DFT results

crystal  space group  case  theory  remark  result
CsPbPdF6 (cesium lead palladium fluoride)  Imma  -  DFT (r2SCAN)  -  total magnetic moment per atom 0.00 Bohr magnetons per atom
Ti4Fe5Ga  P4/mmm  -  hybrid DFT (HSE06)  -  computed band gap 0.00 eV
Li-Pd-Ga compound Li3Pd2Ga3  R3m  -  DFT (r2SCAN)  -  CIELAB lightness L* 82; CIELAB a* 6; CIELAB b* (+ yellow, − blue) 15; C* 16
MnZr2S4 (manganese zirconium sulfide)  Cm  -  DFT (r2SCAN)  -  number of 3d electrons per manganese atom in filled states 5.5; normalized first moment of the occupied Mn 3d projected density of states about EF -3.31 eV; number of 4d electrons per zirconium atom in filled states 2.8; number of 3p electrons per sulfur atom in filled states 4.7; normalized first moment of the occupied S 3p projected density of states about EF -4.41 eV
ZrSi2 (zirconium silicide)  Fddd  -  DFT (r2SCAN)  -  elastic constant C11 305 GPa; elastic constant C12 29.8 GPa; elastic constant C13 79.0 GPa; elastic constant C22 266 GPa; elastic constant C23 31.9 GPa; elastic constant C33 365 GPa
Fd-3m YRh2 (110) contact on Cmc21 Si2N2O (110)  -  -  r2SCAN+rVV10 with HSE06 band edges  this method failed a lab check: a barrier's change between two metals on one substrate  n-type Schottky barrier 3.09 eV; p-type Schottky barrier 3.56 eV
HfTi3N4  Pm-3m  Hf 4f core level, reference: hafnium, in space group 194  DFT (r2SCAN)  -  binding energy EB (EF = 0) 14.61 eV; core-level shift 0.41 eV; core-level binding energy shift due to initial-state effects -0.07 eV; BE shift due to core-hole screening 0.48 eV
C7H8AgN5O3  P-1  -  r2SCAN+rVV10  -  C–H nearest-neighbor distance 1.08 Å; O–N nearest-neighbor distance 1.25 Å; C–N nearest-neighbor distance 1.32 Å; Ag–N nearest-neighbor distance 2.19 Å
Fe-Pt compound Fe3Pt2  I4/mmm  -  DFT-PBEsol  -  atomic volume 12.8 Å^3/atom
BaAg2CuF6 (barium silver copper fluoride)  P21/c  -  DFT (r2SCAN)  -  atomic volume 15.6 Å^3/atom
Zr2CBi  R-3m  -  DFT (r2SCAN)  -  imaginary part of the dielectric constant due to interband transitions at 0.5 eV 45; imaginary part of the dielectric constant due to interband transitions at 0.75 eV 33; imaginary part of the dielectric constant due to interband transitions at 1 eV 32; imaginary part of the dielectric constant due to interband transitions at 1.25 eV 21; imaginary part of the dielectric constant due to interband transitions at 1.5 eV 15; imaginary part of the dielectric constant due to interband transitions at 2 eV 17
BaCu2SnS4 (barium copper tin sulfide)  P3121  As atom occupying a S lattice site (As_S) (site 1 of 2), 1/12 substitution  r2SCAN+D3(BJ)  -  substitution energy 1.98 eV
NaPaBr6 (sodium protactinium bromide)  C2/m  -  r2SCAN+rVV10  -  Pa–Br nearest-neighbor distance 2.70 Å; Na–Br nearest-neighbor distance 2.92 Å
Ag2InSnSb2 (silver indium tin antimonide)  R3m  ε_[0001] = -0.75%, uniaxial  DFT (r2SCAN)  -  cell length a 4.982 Å; c 21.50 Å; theoretical density 7.469 g/cm^3; average nearest-neighbour interatomic distance 2.844 Å; shortest Ag nearest-neighbour distance 2.829 Å; longest center-to-vertex distance in the Ag coordination polyhedron 2.999 Å
C28H26N4O10S2  P-1  -  r2SCAN+rVV10  -  electron density-of-states effective mass 7.2 m_0; effective density of states in the conduction band at 300 K 4.9e+20 per cm³; energy separation to the next conduction band 0.77 eV; hole eff. mass 5.7 m_0; hole density-of-states effective mass 4.3 m_0; valence-band effective DOS at 300 K 2.2e+20 per cm³
TlBa2LaCu2O7  Pmm2  -  r2SCAN+U  -  atomic volume 15.0 Å^3/atom